Computed values

formula; space group; theory; result
Sc5Si2Sb2; No. 64; DFT (r2SCAN); "ε″ (interband, 3 eV) 11; ε″ (interband, 5 eV) 10"
sodium hafnium tin telluride Na2HfSnTe4; No. 10; r2SCAN+rVV10; "ε″ (interband, 3 eV) 7.2; ε″ (interband, 5 eV) 10"
ScNi2Sb; P63/mmc; DFT (r2SCAN); "ε″ (interband, 0.5 eV) 13; ε″ (interband, 0.75 eV) 31; ε″ (interband, 1 eV) 50; ε″ (interband, 1.25 eV) 27; ε″ (interband, 1.5 eV) 18; ε″ (interband, 2 eV) 12"
intermetallic TiCo4Ga; No. 216; DFT (r2SCAN); "ε″ (interband, 3 eV) 19; ε″ (interband, 5 eV) 8.5"